Simulation summary

Within r²SCAN, the (110) surface of AlCu2Ta (P4/mmm) (6.1 Å film) (remark: doubtful) is found to have a near-Fermi-level density of states (DOS, window half-width ≈ 0.2 eV) of 0.587 states/eV per atom. Within r²SCAN, MoAlNb2 (P4/mmm) is found to have a near-Fermi-level density of states (DOS, window half-width ≈ 0.2 eV) of 0.691 states/eV per atom, an average band velocity magnitude at E_F of 3.477 10⁵ m/s, a free-carrier plasma energy averaged over all directions of 4.110 eV, a ħω_p,ab of 4.437 eV, an unscreened plasma frequency along c of 3.362 eV and a ρ_0λ averaged over transport directions of 12.36 10⁻¹⁶ Ω m².